Q: What does r2SCAN give for Ga3Al2N3Sb2 (space group Cm)?
A: The volume of the conventional unit cell (20 atoms) is 350.5 Å³.

Task: estimate the r²SCAN+rVV10 result for Rb2N2Te (space group C2/c).
Answer: volume of the conventional unit cell (20 atoms) 616.2 Å³

Q: What does r²SCANh give for Ba7YCu16O16 (space group I-42m)?
A: The volume of the conventional unit cell (80 atoms) is 1282 Å³.

Q: What does PBE0 give for MnCl (space group R-3m)?
A: The volume of the conventional unit cell (hexagonal axes, Z = 6) is 290.5 Å³.

Task: estimate the PBEsol result for L12 MnPt3 (space group Pm-3m).
Answer: volume of the conventional unit cell (4 atoms) 58.04 Å³

Q: What does r²SCAN0 give for berthierite (FeSb2S4) (space group Pnma)?
A: The volume of the conventional unit cell is 644.3 Å³ and the number of atoms in the cell is 28.

Task: estimate the PET-OMAD-S (machine-learned potential) result for MgCrO4 (space group Cmcm).
Answer: volume of the conventional unit cell 290.8 Å³, number of formula units Z 4 and volume per atom 12.12 Å³

Q: What does PBEsol give for A15 Mo3Pt?
A: The volume of the conventional unit cell (Z = 2) is 121.7 Å³.

Task: estimate the rev-vdW-DF2 result for GeNH6F (space group R3m).
Answer: volume of the conventional unit cell (hexagonal axes) 283.1 Å³, number of formula units Z 3 and volume per atom 10.49 Å³

Task: estimate the r2SCAN result for Ni (space group Fm-3m).
Answer: volume of the conventional unit cell 42.09 Å³ and number of atoms in the cell 4

Q: What does PET-MAD-S 1.6 (machine-learned potential) give for NbZrTi2Si8 (space group Amm2)?
A: The volume of the conventional unit cell is 357.8 Å³, the number of formula units Z is 2 and the volume per atom is 14.91 Å³.

Task: estimate the rVV10 result for SbO2 (space group C2/m).
Answer: volume of the conventional unit cell (24 atoms) 356.4 Å³